Calculated properties

PET-OMat-S (machine-learned potential) gives CuIn4 (Pm-3m) a cell volume V (5 atoms) of 135.8 Å³.
PET-OMat-S (machine-learned potential) gives Li6CoPb2 (P-62m) a conventional cell volume (Z = 1) of 168.7 Å³ and a volume per atom of 18.75 Å³.
LDA gives TiWGe4 (F222) a cell volume (Z = 4) of 356.6 Å³ and a volume per atom of 14.86 Å³.
r²SCAN gives NaY2BiO6 (R3) a unit cell volume (hexagonal axes) of 432.3 Å³ and a number of atoms in the cell of 30.
CHGNet 0.3.0 (machine-learned potential) predicts that B2 CoAl (Pm-3m) has a unit cell volume (2 atoms) of 23.25 Å³.
r²SCAN gives YTiN2 (C2/m) a unit-cell volume (16 atoms) of 192.6 Å³.
PET-MAD-S 1.6 (machine-learned potential) gives LiYSeTe (P3m1) a conventional cell volume (Z = 1) of 113.6 Å³ and a volume per atom of 28.41 Å³.
PBEsol gives ScHfIr4BeAl (P4/mmm) a cell volume V (8 atoms) of 116.1 Å³ and a volume per atom of 14.51 Å³.
r²SCAN predicts that Li2BeSiO4 (lithium beryllium silicate) (Pc) has a unit-cell volume of 140.6 Å³ and a number of formula units Z of 2.
PBEsol gives Fe2CuAl3 (P4/mmm) a unit cell volume (Z = 1) of 71.22 Å³.
r2SCAN+U predicts that BaZnMn2F8 (P2/m) has a conventional cell volume (12 atoms) of 173.9 Å³.
r²SCAN gives MgGa (Cmcm) a volume of the conventional unit cell of 158.1 Å³, a number of formula units Z of 4 and a volume per atom of 19.76 Å³.